Simulation summary

RhAl (rhodium aluminide) in P213 by MS2 -> volume of the conventional unit cell 109.3 Å³, number of formula units Z 4
Sr5Sb2PO12 in P-1 by DFT-PBE -> volume of the conventional unit cell (20 atoms) 282.4 Å³, volume per atom 14.12 Å³
Hf2SrBaO6 in Imm2 by DFT-PBE (remark: doubtful) -> volume of the conventional unit cell (20 atoms) 286.8 Å³
Li5Ni2SbO8 in C2/m by r²SCAN+U -> volume of the conventional unit cell 282.6 Å³, number of atoms in the cell 32